{"compound": "Au1 Ni3", "space_group": "P6₃/mmc, No. 194", "method": "DFT-PBEsol", "net spin moment [μB per atom]": 0.38, "measured": "Ni0.75Au0.25 (alloy, Fm-3m): saturation moment per atom = 0.32 μB (quenched solid solution, from saturation magnetisation extrapolated to 0 K)"}
{"compound": "Li1 O8 Rh1 S2", "space_group": "C2/m, No. 12", "method": "DFT-r2SCAN", "electric field gradient (EFG) Vzz at lithium nuclei [×10²¹ V/m²]": -0.149, "ηQ(Li)": 0.02, "modulus of the lithium nuclear quadrupole coupling e²Qq/h [MHz]": 0.144, "highest nuclear quadrupole resonance frequency of lithium [MHz]": 0.072, "electric field gradient (EFG) Vzz at rhodium nuclei [×10²¹ V/m²]": 1.98, "ηQ(Rh)": 0.91}
{"compound": "cubic NbN(100) on top of TiP₂S₆(110)", "method": "r2SCAN+rVV10 with HSE06 band edges", "remark": "this method failed a lab check: a barrier's change between two metals on one substrate", "ΦBn [eV]": 0.35, "ΦBp [eV]": 1.98}
{"compound": "orthorhombic platinum silicide", "system": "Nb replacing Si, 1 of 16 replaced", "method": "DFT-r2SCAN", "substitution energy E_sub [eV]": 1.38}